Task: estimate the PBEsol, with HSE06's band energies result for cubic PtSnS (P213, no. 198) (carriers: both).
Answer: hole mobility μ_h along the most favorable axis, calculated with full matrix elements 310 cm2/V·s, product of the hole mobility and the 3/2 power of the relative DOS effective mass 440 cm2/V·s, hole momentum relaxation time 65 fs, magnitude of the Seebeck coefficient at a hole concentration of 10¹⁸ cm⁻³ in that model 480 uV/K, relative contribution of acoustic modes to the resistivity of holes, to the nearest 5% 5 % and density of states effective mass m*_d of holes from HSE06 bands 1.25 m_e